Simulation summary

We ran r²SCAN on CaY4S7 (space group Cm) (remark: signs depend on the cell's orientation) and found that its electronic contribution to the Pockels coefficient r13 is -0.36 pm/V, its electronic contribution to the Pockels coefficient r33 is 0.31 pm/V, its electronic contribution to the Pockels coefficient r53 is -0.39 pm/V, its electronic contribution to the Pockels coefficient r23 is 0.05 pm/V, its electronic contribution to the Pockels coefficient r51 is -0.37 pm/V and its electronic contribution to the Pockels coefficient r11 is -0.15 pm/V.
When Ba(PF6)2 (space group P1) is calculated with r2SCAN and r2SCAN+rVV10 (remark: signs depend on the cell's orientation), the electronic contribution to the Pockels coefficient r12 is 0.33 pm/V, the electronic contribution to the Pockels coefficient r61 is 0.33 pm/V, the electronic contribution to the Pockels coefficient r22 is -0.42 pm/V, the electronic contribution to the Pockels coefficient r52 is 0.17 pm/V, the electronic contribution to the Pockels coefficient r41 is 0.17 pm/V and the electronic contribution to the Pockels coefficient r63 is 0.17 pm/V.
We ran r2SCAN and r2SCAN+rVV10 on ordered W0.5Mo0.5Se0.5S1.5 (space group P3m1) (remark: signs depend on the cell's orientation) and found that its electronic contribution to the Pockels coefficient r33 is -0.19 pm/V, its electronic contribution to the Pockels coefficient r22 is 0.06 pm/V, its electronic contribution to the Pockels coefficient r51 is -0.06 pm/V and its electronic contribution to the Pockels coefficient r13 is -0.03 pm/V.
We ran r²SCAN on Y4C3 (space group I-43d) (remark: signs depend on the cell's orientation) and found that its electronic contribution to the Pockels coefficient r41 is -2.06 pm/V.
We ran r2SCAN and r2SCAN+rVV10 on Ba2MgZrS5 (space group Cmc21) (remark: signs depend on the cell's orientation) and found that its electronic contribution to the Pockels coefficient r51 is 0.50 pm/V, its electronic contribution to the Pockels coefficient r13 is 0.41 pm/V, its electronic contribution to the Pockels coefficient r33 is 0.09 pm/V, its electronic contribution to the Pockels coefficient r23 is -0.10 pm/V and its electronic contribution to the Pockels coefficient r42 is -0.12 pm/V.